* 10 nm layer of Al9Ga12In15N36:Ba: VASP (HSE06 on PBE+U geometries) level above the valence edge 1.153 eV, barrier to electron capture 0.146 eV, log10 of the SRH lifetime -8.14 s, log10 of the internal quantum efficiency at 10 A/cm² 0.0985 %